Simulation summary

compound, space group, system, theory, result
Sb16Te3, "R-3m, No. 166", -, r2SCAN+rVV10, DOS at EF with SOC 0.03 per eV per atom
Fe2TiO5, C2/c, (31-1) surface, r2SCAN meta-GGA, surface formation energy 1.17 J m-2
SnTiZr2, "P4/mmm, No. 123", -, r2SCAN meta-GGA, volume per atom 21.3 Å³ per atom
ClCs3O, "Pnma, No. 62", -, r2SCAN+rVV10, shortest Cs–O bond length 2.66 Å; shortest Cs–Cl bond length 3.52 Å
ordered GaSb0.125As0.875, "F-43m, No. 216", "chromium replacing gallium, at (0.13, 0.13, 0.13) on a 16e lattice site", HSE06 hybrid DFT, (0/−) level relative to the valence band maximum 0.68 eV; (0/−) level's depth below the conduction band minimum 0.23 eV
GeMo2N4, Pnma, -, r2SCAN meta-GGA, ρ 7.04 g/cc; energy above the convex hull of competing phases 16 meV/atom; cohesive energy per atom 5.31 eV atom⁻¹; total DOS at the Fermi energy 0.13 per eV per atom
La5Si3Zn, "P-62m, No. 189", -, r2SCAN meta-GGA, orbital-resolved DOS at EF for La 5d (eV⁻¹ per La atom) 0.90; orbital-resolved DOS at EF for La 4f (eV⁻¹ per La atom) 0.094; orbital-resolved DOS at EF for Zn 3d (eV⁻¹ per Zn atom) 0.006; orbital-resolved DOS at EF for Si 3p (eV⁻¹ per Si atom) 0.23
V2Te9, C2/c, -, r2SCAN+rVV10, elastic constant C46 2.0 GPa
CuGa4RhSc2, "Amm2, No. 38", -, r2SCAN meta-GGA, E_f -0.69 eV atom⁻¹
ML ZrNCl/HfN(100) interface, -, -, r2SCAN+rVV10, unrelaxed interfacial cleavage energy 1.48 J m-2; interface distance d 2.71 Å; WF of the contact 2.26 eV; shift of the vacuum level caused by the 2D overlayer 2.20 eV
C7H9CuIN, "C2/c, No. 15", -, r2SCAN+rVV10, energy above the ground-state hull 143 meV/atom; cohesive energy per atom 4.59 eV atom⁻¹; ρ 2.41 g/cc; ΔEf with SOC -0.098 eV atom⁻¹
SrRhSn, P4/nmm, "(100) surface, 13.4 Å film", r2SCAN meta-GGA, surface formation energy 0.71 J m-2